Computed values

| Crystal | Symmetry | System | Theory | c-axis lattice thermal conductivity at room temperature (BTE, PBEsol) [W/(m K)] | measured |
|---|---|---|---|---|---|
| Al2MgO4 spinel | - | temperature: 300 | GGA-PBEsol | 33.25 | thermal conductivity 15.1 W/(m K) (spinel, ceramic) |
| AlHg2CuS4 | I-4, No. 82 | temperature: 300 | GGA-PBEsol | 1.17 | - |